DFT results

Hg₂CdSnS₄ [I4̄] | PET-OMAD-S (machine-learned potential) | unit cell volume (16 atoms): 431.4 Å³
BaSF [C2/m] | PET-MAD-S 1.6 (machine-learned potential) | unit cell volume (Z = 4): 273.0 Å³
niobium indium carbide [R3m] | DFT-PBEsol | cell volume (hexagonal axes, Z = 3): 185.3 Å³
Sn₂Cu₃Ni₃ [Pm] | DFT (LDA) | unit-cell volume (8 atoms): 100.6 Å³